According to r²SCAN, PbSi6 (R-3m, No. 166) has a net magnetic moment of 0.00 μB/formula unit.
At the r²SCAN level, AlKTe2 (I4/mcm, No. 140) shows a net magnetic moment of 0.00 μB/formula unit.
At the rev-vdW-DF2 level, LaSeSn (P4/nmm, No. 129) shows a net magnetic moment of 0.00 μB/formula unit.
At the HSE06 level, BiKO6OsSc (R3, No. 146) shows a net magnetic moment of 0.00 μB/formula unit.
According to r²SCAN, B4Be4Mo3 (I4/mmm, No. 139) has a net magnetic moment of 0.00 μB/formula unit.
At the r²SCAN level, GaNbSi (Cmcm, No. 63) shows a net magnetic moment of 0.00 μB/formula unit.
At the LDA level, FeMn2Pt3 (Cmmm, No. 65) (remark: doubtful; another spin order may be lower) shows a net magnetic moment of 8.75 μB/formula unit.
According to HSE06, CoZnSn2O6 (R3) (remark: another spin order may be lower) has a net magnetic moment of 3.0 μB/formula unit.
At the r²SCAN level, IrO6Sc3 (R-3, No. 148) shows a net magnetic moment of 0.00 μB/formula unit.
According to r²SCAN, Np3P6ScU2 (C2/m, No. 12) has a net magnetic moment of 17.02 μB/formula unit.
According to r²SCAN, half-Heusler AsCoTi has a net magnetic moment of 0.00 μB/formula unit.
At the r²SCAN level, Al2CS (R-3m, No. 166) shows a net magnetic moment of 0.00 μB/formula unit.
According to r²SCAN, O6Sc3Y (Ia-3, No. 206) has a net magnetic moment of 0.00 μB/formula unit.
At the r²SCAN level, Cd3MgNa6O12Sb2 (P2, No. 3) shows a net magnetic moment of 0.00 μB/formula unit.
At the r²SCAN level, Mg11Ni4O16Yb (I4/mmm, No. 139) shows a net magnetic moment of 0.00 μB/formula unit.
According to r2SCAN+rVV10, HfP2Se7 (P1) has a net magnetic moment of 0.00 μB/formula unit.
According to r²SCAN, orthorhombic Ge5Y3 has a net magnetic moment of 0.00 μB/formula unit.
At the r²SCAN level, Hg4SSe3 (R3m, No. 160) shows a net magnetic moment of 0.00 μB/formula unit.
According to r2SCAN+rVV10, Li2B5N5(BH4)2 (P1) has a net magnetic moment of 0.00 μB/formula unit.
According to r²SCAN, LuO3Pr (Pnma, No. 62) (remark: 4f moments left out) has a net magnetic moment of 0.00 μB/formula unit.
According to r²SCAN, LaNpO6Sc (P-31c, No. 163) has a net magnetic moment of 1.00 μB/formula unit.
At the r²SCAN level, Al8Fe4Li (I4/mmm, No. 139) shows a net magnetic moment of 7.58 μB/formula unit.
At the r²SCAN level, InMo2Ti (Cmc21, No. 36) shows a net magnetic moment of 0.00 μB/formula unit.
According to r²SCAN, Re2Sc (Fd-3m, No. 227) has a net magnetic moment of 0.00 μB/formula unit.